First-principles data

formula & symmetry & case & functional & remark & result \\
\hline
strontium scandium sulfide SrScS2 & R-3m & - & DFT (r2SCAN) & - & elastic tensor component C11 134 GPa; elastic tensor component C12 36.0 GPa; elastic tensor component C13 51.6 GPa; elastic tensor component C33 136 GPa; elastic tensor component C44 66.1 GPa; elastic tensor component C14 19.5 GPa \\
intermetallic Y5Ir4Au & P4/mmm & - & DFT (r2SCAN) & - & reflectance dip wavelength 490 nm; reflectance at the dip minimum 32 % \\
yttrium zinc germanide Y4ZnGe3 & Pmm2 & - & DFT (r2SCAN) & - & per-atom electron population of the occupied Y(4d) states 2.1; centre of gravity of the occupied Y 4d states with respect to the Fermi energy -1.89 eV; per-atom electron population of the occupied Zn(3d) states 9.9; centre of gravity of the occupied Zn 3d states with respect to the Fermi energy -7.22 eV; per-atom electron population of the occupied Ge(4s) states 1.4; centre of gravity of the occupied Ge 4s states with respect to the Fermi energy -8.70 eV \\
Zn2GeBr6 & C2/c & - & hybrid DFT (HSE06) & - & calculated direct band gap 3.60 eV; calculated fundamental gap including spin–orbit effects 3.57 eV \\
intermetallic Ti2PtAl3 & P63/mmc & (10-10) surface plane, thickness t = 4.5 Å & hybrid DFT (HSE06) & - & net spin moment 0.50 μ_B/atom \\
PrBS3 & Pna21 & - & DFT (r2SCAN) & - & static dielectric constant 13.6 \\
CdGa2Po4 & I-4 & - & r2SCAN+rVV10 & - & Ga–Po nearest-neighbor distance 2.73 Å; Cd–Po nearest-neighbor distance 2.91 Å \\
ordered LiGa0.25Al0.75O2 & R-3m & - & DFT (r2SCAN) & - & calculated Eg 6.43 eV \\
a-Co0.68B0.26Ta0.06 & - & - & DFT (r2SCAN) & a learned potential made the glass & cv (harmonic, 100 K) 0.193 J g⁻¹ K⁻¹; cv (harmonic, 150 K) 0.277 J g⁻¹ K⁻¹; cv (harmonic, 200 K) 0.330 J g⁻¹ K⁻¹; cv (harmonic, 250 K) 0.365 J g⁻¹ K⁻¹; cv (harmonic, 300 K) 0.388 J g⁻¹ K⁻¹; cv (harmonic, 400 K) 0.416 J g⁻¹ K⁻¹ \\
LuSeF & Cmcm & - & hybrid DFT (HSE06) & doubtful: it includes the strain energy of another functional's geometry & enthalpy of formation -3.01 eV per atom \\
gadolinium vanadate & I41/amd & - & r2SCAN+D4 & - & isotropic shear modulus 48.9 GPa; polycrystalline elastic modulus E 131 GPa; polycrystalline Poisson's ratio ν 0.341; c11 248 GPa; c12 46.8 GPa; c13 86.6 GPa \\
n = 2 Ruddlesden–Popper Sr3Ti2O7 & - & Ti on the Sr site, 4e site, x = 0, y = 0, z = 0.18, in the growth limit that most favours the defect & r2SCAN with HSE06 band edges & further charges may be stable & formation energy at the VBM for charge state +2 -5.16 eV; formation energy at the VBM for charge state +1 -2.03 eV \\